DFT results

Li3AsF6 (C2/m) by DFT-r2SCAN -> unit-cell volume 458.0 Å³, number of atoms in the cell 40, volume per atom 11.45 Å³